Calculations on La2NClI2 (P-4m2) with PBEsol yield a volume of the unit cell of 169.3 Å³ and a number of formula units Z of 1.

With PBEsol, we obtain for FeOF (Pmn21) a conventional cell volume of 64.03 Å³ and a number of atoms in the cell of 6.

Calculations on LiCd2SbTe (P-4m2) with r2SCAN yield a conventional cell volume of 144.3 Å³, a number of formula units Z of 1 and a volume per atom of 28.87 Å³.

Calculations on Mn3Co3Sn2 (Amm2) with r2SCAN (remark: doubtful) yield a volume of the conventional unit cell of 239.5 Å³, a number of formula units Z of 2 and a volume per atom of 14.97 Å³.

Calculations on La4NiSb5 (P4/nmm) with r²SCAN+rVV10 yield a cell volume V (Z = 2) of 622.4 Å³.

Calculations on TlSbF6 (thallium hexafluoroantimonate) (R-3) with r2SCAN yield a cell volume (hexagonal axes, 24 atoms) of 387.1 Å³.

Calculations on Al4P3Sb (Amm2) with PET-OMAD-S (machine-learned potential) yield a unit cell volume of 358.1 Å³ and a number of formula units Z of 2.

Calculations on Pb3HgS2Se2 (R3m) with LDA yield a unit cell volume (hexagonal axes, 24 atoms) of 588.0 Å³ and a volume per atom of 24.50 Å³.

With PBEsol, we obtain for Cu2HgPbS2Se2 (Fmm2) a unit-cell volume of 745.4 Å³ and a number of formula units Z of 4.

With HSE06+D3, we obtain for Cs4NbAsS3 (P1) a cell volume V of 625.7 Å³ and a number of formula units Z of 2.

With PBEsol, we obtain for La3As2O (Immm) a unit cell volume of 292.4 Å³ and a number of atoms in the cell of 12.

With r2SCAN, we obtain for AgHf2BO6 (P21/c) a volume of the conventional unit cell of 899.2 Å³ and a number of atoms in the cell of 80.

Calculations on V2NAs (P63/mmc) with PBEsol yield a unit-cell volume (8 atoms) of 90.91 Å³.

With PET-OMat-S (machine-learned potential), we obtain for Pt2Pd2SiGe (P4mm) a unit-cell volume of 94.79 Å³ and a number of atoms in the cell of 6.

With PBEsol, we obtain for NaSr3Pd (I4mm) a cell volume of 413.0 Å³ and a number of formula units Z of 2.

With r2SCAN, we obtain for K3BiHg2O6 (C2/m) a unit-cell volume of 397.7 Å³ and a number of formula units Z of 2.